Calculated properties

## amorphous Fe82B12Ta6
r²SCAN results
remark: a learned potential made the glass
vibrational entropy at 300 K: 3.30 k_B per atom
zero-point energy: 43.4 meV/atom

## Sc5NbN6 in C2/m
r²SCAN results
energy above hull: 23 meV/atom
cohesive energy: 6.66 eV/atom
states at Fermi level: 0.22 per eV per atom
unenhanced Sommerfeld coefficient: 6.4 mJ/(mol K²)
density: 4.99 g/cm³

## MgRePd6 in I4mm
PBEsol+DMFT results
electronic heat capacity coefficient γ: 14.304 mJ/(mol K²)

## Sr2MgAu4Al3 in P-4m2
r²SCAN results
energy above hull: 12 meV/atom
cohesive energy: 3.66 eV/atom
states at Fermi level: 0.54 per eV per atom
unenhanced Sommerfeld coefficient: 12.7 mJ/(mol K²)
density: 8.11 g/cm³
formation energy with spin-orbit coupling: -0.704 eV/atom

## TaTiWMo in F-43m
GGA-PBEsol results
lowest optical phonon at the zone centre (negative if imaginary): 161.7 cm⁻¹
mean linear thermal expansion coefficient at 300 K: 6.534 10⁻⁶/K
mean Grüneisen parameter at 300 K: 1.737
heat capacity at constant pressure at 300 K: 98.28 J/(mol K)
entropy at 298.15 K: 134.12 J/(mol K)

## Rh8Fe in I4/mmm, P = 4 GPa
PBEsol+DMFT results
electronic heat capacity coefficient γ: 64.044 mJ/(mol K²)

## BaB12H12 in P31c
r²SCAN results
isochoric heat capacity (50 K): 38 J/(mol K)
isochoric heat capacity (100 K): 62 J/(mol K)
isochoric heat capacity (200 K): 125 J/(mol K)
isochoric heat capacity (298 K): 220 J/(mol K)
isochoric heat capacity (600 K): 410 J/(mol K)
isochoric heat capacity (1000 K): 510 J/(mol K)

## Cs2At2Cl5 in C2/m
r2SCAN+rVV10 results
energy above hull: 79 meV/atom
states at Fermi level: 0.30 per eV per atom
unenhanced Sommerfeld coefficient: 6.39 mJ/(mol K²)
density: 4.39 g/cm³
formation energy with spin-orbit coupling: -1.324 eV/atom

## Cs2NaCu2Cl6 in C2/m
r2SCAN+U+rVV10 results
energy above hull: 52 meV/atom
states at Fermi level: 0.49 per eV per atom
unenhanced Sommerfeld coefficient: 12.9 mJ/(mol K²)
density: 3.39 g/cm³

## Na2ScZrS4 in P2/m
r²SCAN results
energy above hull: 14 meV/atom
cohesive energy: 4.83 eV/atom
states at Fermi level: 0.33 per eV per atom
unenhanced Sommerfeld coefficient: 6.16 mJ/(mol K²)
density: 3.23 g/cm³

## LaNi2Bi2 in P4/nmm
r²SCAN results
energy above hull: 92 meV/atom
cohesive energy: 3.99 eV/atom
states at Fermi level: 0.46 per eV per atom
unenhanced Sommerfeld coefficient: 5.45 mJ/(mol K²)
density: 10.17 g/cm³
formation energy with spin-orbit coupling: -0.388 eV/atom

## LuAl(BO3)2 in R-3
r2SCAN, harmonic, at constant volume results
harmonic heat capacity at 298 K by r2SCAN: 150 J/(mol K)

## FeB-type HfSi
r²SCAN results
energy above hull: 0.0 meV/atom
cohesive energy: 6.37 eV/atom
states at Fermi level: 0.19 per eV per atom
unenhanced Sommerfeld coefficient: 0.90 mJ/(mol K²)
density: 10.14 g/cm³
formation energy with spin-orbit coupling: -0.862 eV/atom
experimental value: density 10.27 g/cm³ (FeB type), formation enthalpy -142 kJ/mol (298 K)

## Ca2PtGa in P21/m
r²SCAN results
energy above hull: 49 meV/atom
cohesive energy: 3.97 eV/atom
states at Fermi level: 0.60 per eV per atom
unenhanced Sommerfeld coefficient: 5.68 mJ/(mol K²)
density: 5.75 g/cm³
formation energy with spin-orbit coupling: -0.776 eV/atom

## hcp Ni in P63/mmc, (10-11) facet, 5.6-Å-thick slab
PBEsol+DMFT results
electronic heat capacity coefficient γ: 35.69 mJ/(mol K²)

## Pd3Se2 in C2/c
r²SCAN results
energy above hull: 83 meV/atom
cohesive energy: 3.72 eV/atom
states at Fermi level: 0.70 per eV per atom
unenhanced Sommerfeld coefficient: 8.20 mJ/(mol K²)
density: 9.05 g/cm³

## CsCo2P2 in I4/mmm, (100) facet, 3.6-Å-thick slab
PBEsol+DMFT results
electronic heat capacity coefficient γ: 11.330 mJ/(mol K²)

## TaWV2S8 in Pmm2, +2.4% biaxial strain in the (010) plane
PBEsol+DMFT results
electronic heat capacity coefficient γ: 34.15 mJ/(mol K²)

## Mg2CdZn2S5 in I-4m2
r²SCAN results
isochoric heat capacity (50 K): 58 J/(mol K)
isochoric heat capacity (100 K): 124 J/(mol K)
isochoric heat capacity (200 K): 198 J/(mol K)
isochoric heat capacity (298 K): 224 J/(mol K)
isochoric heat capacity (600 K): 243 J/(mol K)
isochoric heat capacity (1000 K): 247 J/(mol K)

## FeGa in R-3m
r²SCAN results
isochoric heat capacity (50 K): 12.2 J/(mol K)
isochoric heat capacity (100 K): 30.2 J/(mol K)
isochoric heat capacity (200 K): 43.2 J/(mol K)
isochoric heat capacity (298 K): 46.6 J/(mol K)
isochoric heat capacity (600 K): 49.0 J/(mol K)
isochoric heat capacity (1000 K): 49.6 J/(mol K)

## ZrTiNiSi3 in Amm2
PBEsol+DMFT results
electronic heat capacity coefficient γ: 12.810 mJ/(mol K²)

## YCoGe3 in Cmmm
r²SCAN results
energy above hull: 0.0 meV/atom
cohesive energy: 4.60 eV/atom
states at Fermi level: 0.51 per eV per atom
unenhanced Sommerfeld coefficient: 5.95 mJ/(mol K²)
density: 6.80 g/cm³

## Ca4P2Te in I-42d
r2SCAN+rVV10 results
vibrational entropy (50 K): 20.3 J/(mol K)
vibrational entropy (100 K): 72.8 J/(mol K)
vibrational entropy (200 K): 165.2 J/(mol K)
vibrational entropy (298 K): 228.2 J/(mol K)
vibrational entropy (600 K): 346.5 J/(mol K)
vibrational entropy (1000 K): 434.7 J/(mol K)

## amorphous Ge23Sb11Ag10Te56
r2SCAN+rVV10 results
remark: a learned potential made the glass
vibrational entropy at 300 K: 5.82 k_B per atom
zero-point energy: 18.7 meV/atom